Within r²SCAN, SrYAlS4 (P2_1/m, #11) is found to have a ρ of 3.33 g/cc.